DFT results

crystal  space group  method  result
ScAlO3  R32  PET-OMat-S (machine-learned potential)  unit cell volume (hexagonal axes, Z = 6) 310.0 Å³
monoclinic Ba2CuBr6 (barium copper bromide)  P2_1/c  r2SCAN+rVV10  cell volume (18 atoms) 565.4 Å³
tetragonal Ba-Au-In compound BaAu4In4  P4_2/nmc  r2SCAN  unit cell volume 443.2 Å³; number of atoms in the cell 18
cubic VCoSi (vanadium cobalt silicide)  F-43m  r2SCAN  unit-cell volume (12 atoms) 155.8 Å³
tetragonal Fe-Cu-Al compound Fe3CuAl4  P4/mmm  r2SCAN  unit cell volume (Z = 1) 99.36 Å³
tetragonal Tl9Te7 (thallium telluride)  I4/m  r2SCAN+rVV10  conventional cell volume (32 atoms) 1041 Å³
trigonal RbAgPbCl6 (rubidium silver lead chloride)  P312  r2SCAN+rVV10  cell volume 284.4 Å³; number of atoms in the cell 9
HgTe  P63/mmc  r2SCAN+rVV10  cell volume V 113.4 Å³; number of atoms in the cell 4
monoclinic SrNbMo2Te3 (strontium niobium molybdenum telluride)  Pm  r2SCAN  cell volume V (14 atoms) 362.3 Å³
tetragonal Sc2SbO2  I4/mmm  r2SCAN  volume of the unit cell (Z = 2) 166.4 Å³
hexagonal In2ZnS4  P-3m1  r2SCAN+rVV10  unit cell volume 323.5 Å³; number of atoms in the cell 14
monoclinic BaSrPtI (barium strontium platinum iodide)  P2_1/m  PET-MAD-S 1.6 (machine-learned potential)  unit cell volume (Z = 2) 278.2 Å³; volume per atom 34.77 Å³